| compound | space group | theory | result |
|---|---|---|---|
| FeMnO<sub>6</sub>Sr<sub>2</sub> | Fm-3m, no. 225 | r²SCAN+U | C11 270 GPa; C12 88.2 GPa; C44 107 GPa |
| CrMn<sub>2</sub>SSe<sub>3</sub> | Cm, no. 8 | DFT-r2SCAN | C46 -5.7 GPa |